Calculated properties

Calculations on Zn2Mg3SSe4 (C2, #5) with PBEsol yield a volume of 24 Å³/atom.

With PET-OMat-S (machine-learned potential), we obtain for AlCu6Ge (P4/mmm, #123) a volume of 13 Å³/atom.

Calculations on Hf5Fe2Cu (P4/mmm) with r2SCAN yield a volume of 17 Å³/atom.

With r2SCAN, we obtain for InZnNi6 (P4/mmm, #123) a volume of 12 Å³/atom.

Calculations on a random alloy of Co1.5Ir0.5Al9 (P21/c) with r2SCAN yield a volume of 15 Å³/atom.

With r2SCAN+rVV10, we obtain for Mg2HfAs (Pm) a volume of 21 Å³/atom.

With r2SCAN, we obtain for Ca2MgCu2 (Immm) a volume of 23 Å³/atom.

Calculations on orthorhombic perovskite TiNdO3 with r2SCAN+U yield a volume of 12 Å³/atom.